Calculated properties

* cubic TaO [Pm-3m, no. 221]: r2SCAN meta-GGA energy below which phonons contribute half of the electrical resistivity at 77 K 16 meV
* tetragonal La2Pd2Ag [P4/mbm, no. 127]: r2SCAN meta-GGA energy below which phonons contribute half of the electrical resistivity at 77 K 7.6 meV
* tetragonal Y2Au3GaAl4 [P-4m2, no. 115]: r2SCAN meta-GGA energy below which phonons contribute half of the electrical resistivity at 77 K 9.3 meV
* monoclinic Sr2AgIn3 [Cm, no. 8]: r2SCAN meta-GGA energy below which phonons contribute half of the electrical resistivity at 77 K 8.0 meV